First-principles data

According to DFT-PBEsol, NbWCu2Al4 [C222] (chemically ordered, C222) has a cell volume per atom of 14.4 A^3/atom.